DFT results

Crystal & Space group & System & Method & Result \\
\hline
strontium palladium antimonide Sr₂Pd₆Sb & No. 12 & - & r2SCAN+rVV10 & elongation of the Wulff shape 1.05; equilibrium morphology flatness 1.052; fraction of the Wulff shape covered by the predominant {hkl} family 12 %; surface energy weighted by Wulff facet area fractions 1.26 J/m²; nanoparticle formation energy (size 5 nm) -0.402 eV/atom; Wulff crystal sphericity 0.96 \\
SrMnO(BO3) & Pnma & at 300 K & r2SCAN+U & a-axis κph within one 100 nm crystallite 2.2 W/(m·K); lattice contribution to the thermal conductivity along b within one grain of size 100 nm 3.0 W/(m·K); κL along c in a single 100 nm grain 2.4 W/(m·K) \\